Computed values

Q: What does SCAN give for cubic VBaO3 [Pm-3m]?
A: The density of states N(E) averaged over approximately EF ± 0.2 eV is 0.310 states/eV per atom, the near-EF spin polarization is 99.74 % and the maximum local spin moment is 1.042 μ_B.

Q: What does MACE-MPA-0 (machine-learned potential) give for tetragonal Cd2Ba2P2O [I4/mmm] (same cell size and shape as Ba2Sr2P2O)?
A: The wavenumber of the lowest-lying optical phonon at the Brillouin zone centre (negative if imaginary) is -83.74 cm⁻¹.

Task: estimate the r2SCAN-L result for tetragonal Co2NbMg [P4/mmm] (same cell size and shape as MgNbPt2).
Answer: density of states N(E) averaged over approximately EF ± 0.2 eV 0.972 states/eV per atom

Q: What does r2SCAN meta-GGA give for tetragonal Ni2SrGe2 [I4/mmm] (without spin polarization)?
A: The atomic volume is 17.8 Å³ per atom.

Q: What does HSE06 + spin-orbit coupling give for the Al0.0625In0.9375As/CdSe interface on a (110) GaSb substrate?
A: The valence band offset ΔEv (positive if lower in CdSe) is 0.829 eV, the calculated band gap of Al0.0625In0.9375As is 0.334 eV and the calculated band gap of CdSe is 1.389 eV.

Task: estimate the r2SCAN meta-GGA result for tetragonal AgCu4Sr2Sb3 [P-4m2].
Answer: bare Drude plasma energy 3.54 eV, smallest eigenvalue of the unscreened plasma frequency tensor 2.32 eV, first (lowest) plasmon energy 12.87 eV, opaque-surface solar absorptance α_sol 53 %, visible light transmittance of a 10 nm film 34 % and width of the hyperbolic region 0.08 eV

Q: What does r2SCAN meta-GGA give for hexagonal In3FeY3Ge2 [P-62m]?
A: The EFG tensor eigenvalue Vzz for Y is 1.20 ×10²¹ V/m², the Y quadrupolar asymmetry parameter ηQ is 0.76, the EFG tensor eigenvalue Vzz for Fe is -1.10 ×10²¹ V/m², the Fe quadrupolar asymmetry parameter ηQ is 0.00, the EFG tensor eigenvalue Vzz for In is -13.6 ×10²¹ V/m² and the In quadrupolar asymmetry parameter ηQ is 0.14.

Task: estimate the r2SCAN meta-GGA result for monoclinic MnAs2 [C2/m].
Answer: intraband plasma frequency 3.06 eV, rms band velocity at the Fermi level 4.26 ×10⁵ m/s, ρ0λ product 24.3 ×10⁻¹⁶ Ω m², lowest free-carrier plasma energy 1.71 eV, highest plasma frequency ωp in any direction 3.61 eV and product of bulk resistivity and mean free path (ρ0λ) along the optimal axis 15.9 ×10⁻¹⁶ Ω m²

Task: estimate the vdW-DF3-opt2 result for orthorhombic TaTe5 [Cmcm].
Answer: atomic volume 30.4 Å³ per atom

Q: What does HSE06 hybrid DFT give for trigonal In2AuNi2 [P3m1]?
A: The calculated bandgap energy is 0.00 eV.

Q: What does r2SCAN+rVV10 give for monoclinic TlFr3O2 [P2_1/m]?
A: The E_f is -1.13 eV per atom.

Q: What does r2SCAN meta-GGA give for orthorhombic AuPtCa [Imma]?
A: The average interband contribution to Im(ε) in the 800–2500 nm range is 45.

Q: What does r2SCAN+rVV10 give for monoclinic Rb6I5Br [C2/m]?
A: The E(VB) − E(VB−1) is 0.00 eV.

Q: What does r2SCAN meta-GGA give for tetragonal Au9Ag2Sb [P4/mmm]?
A: The first-neighbor distance r(Ag–Au) is 2.90 Å, the NN Au–Au separation is 2.90 Å and the first-neighbor distance r(Au–Sb) is 2.94 Å.

Q: What does PET-OMat-S (machine-learned potential) give for rhombohedral AlBP2 [R3m] (under uniaxial strain of +2% in the [0001] direction) (remark: without LO-TO splitting)?
A: The highest optical phonon frequency at Γ is 675 cm⁻¹.

Q: What does r2SCAN meta-GGA give for orthorhombic HfPdO4 [Pca2_1]?
A: The atomic volume is 10.9 Å³ per atom.

Task: estimate the r2SCAN+SOC result for LaYRu2Zn [Cm].
Answer: density of states N(E) averaged over approximately EF ± 0.4 eV 0.723 states/eV per atom

Q: What does r2SCAN+rVV10 give for Pbam Ru5Si3(010) on Pnnm CuSe2(001)?
A: The work of interfacial separation is 2.18 J/m2, the closest atomic contact across the interface is 2.30 Å and the contact potential difference is -0.677 eV.

Q: What does r2SCAN+rVV10 shifted to the HSE06 gap give for monoclinic NpK2RbS4 [P2/m]?
A: The calculated absorption onset relative to the band gap is 0.45 eV, the threshold energy for direct absorption of 10 per micrometer is 2.11 eV and the ideal PCE at 0.5 μm absorber thickness (direct transitions only) is 18.6 %.

Task: estimate the r2SCAN+rVV10 result for tetragonal Bi2La4N [I4/mmm].
Answer: La 5d orbital occupancy per atom 1.9, occupied La 5d band center relative to the Fermi level -2.19 eV, La 4f orbital occupancy per atom 0.2, occupied La 4f band center relative to the Fermi level -1.96 eV, Bi 6s orbital occupancy per atom 1.6 and occupied Bi 6s band center relative to the Fermi level -11.04 eV

Q: What does r2SCAN+U, with HSE06's ε∞ give for orthorhombic VCaO3 [Pnma]?
A: The static dielectric constant is 8.9.

Q: What does r2SCAN+U give for monoclinic Fe2Cs7O8 [P2_1/c]?
A: The hole effective density of states (Nv) at 300 K is 4.8e+20 cm⁻³, the spacing between the uppermost valence band and the next one of like spin is 0.00 eV and the energy separation between the spin-up and spin-down valence-band maxima is 0.69 eV.

Task: estimate the DFT-LDA result for hexagonal La2RbCsO4 [P-6m2].
Answer: E_f -2.88 eV per atom

Task: estimate the r2SCAN+rVV10 shifted to the HSE06 gap result for orthorhombic C8H18BrLiN2O4 [Fdd2].
Answer: RI at 589 nm (along a) 1.60, index of refraction along b at a wavelength of 589 nm 1.60 and index of refraction for c-polarized light (589 nm) 1.57